DFT results

C17H13F4NOS [#2] by r2SCAN+rVV10 → electrons per atom (filled shells, N 2p) 3.2, band centre from the valence band top (filled shells, N 2p) -5.18 eV, electrons per atom (filled shells, S 3p) 3.9, band centre from the valence band top (filled shells, S 3p) -3.01 eV, electrons per atom (filled shells, F 2p) 5.1, band centre from the valence band top (filled shells, F 2p) -6.58 eV